Computed values

Calculations on antisite Sr on the Mg sublattice in double perovskite strontium magnesium molybdate (space group I4/m) with r2SCAN with HSE06 band edges yield a unpaired electrons (charge +4) of 0.00, a unpaired electrons (charge +1) of 1 and a unpaired electrons (charge 0) of 0.00.
With r2SCAN with HSE06 band edges, we obtain for a Ca self-interstitial in wollastonite (calcium metasilicate) (space group P-1) (remark: further charges may be stable) a unpaired electrons (charge +2) of 0.00, a unpaired electrons (charge +1) of 1 and a unpaired electrons (charge 0) of 0.00.
With r2SCAN with HSE06 band edges, we obtain for a Ca-for-K substitution in tetragonal potassium tetrahydroborate (space group P42/nmc) (remark: further charges may be stable) a unpaired electrons (charge +1) of 0.00 and a unpaired electrons (charge 0) of 1.
With r2SCAN+rVV10 with HSE06 band edges, we obtain for Li on Mg's site in MgCdSe2 (space group R3m) (remark: further charges may be stable) a unpaired electrons (charge 0) of 1 and a unpaired electrons (charge -1) of 0.00.
Calculations on Se vacancy in Na2PtSe2 (space group Cmc21) (site 4a at 0 0.05 0.26) with r2SCAN with HSE06 band edges (remark: further charges may be stable) yield a unpaired electrons (charge 0) of 0.00, a unpaired electrons (charge -1) of 1 and a unpaired electrons (charge -2) of 0.00.